Calculated properties

Rb2TiF6 (space group P63mc) | DFT-r2SCAN | effective e_33 along the optimum direction 0.11 C/m² | effective d_33 along the optimum direction 2.2 pC/N | maximum piezoelectric strain constant in shear 1.3 pC/N | hydrostatic charge coefficient d_h (absolute value) 4.0 pC/N | largest longitudinal open-circuit electric field per unit uniaxial stress 39.0 mV m/N | largest squared thickness coupling factor 0.6 %
BaAg2ZrS4 (space group I222) | r2SCAN+rVV10 and r2SCAN | effective e_33 along the optimum direction 0.19 C/m² | effective d_33 along the optimum direction 9.2 pC/N | maximum piezoelectric strain constant in shear 26.7 pC/N | hydrostatic charge coefficient d_h (absolute value) 0.0 pC/N | largest longitudinal open-circuit electric field per unit uniaxial stress 80.2 mV m/N | largest squared thickness coupling factor 0.6 %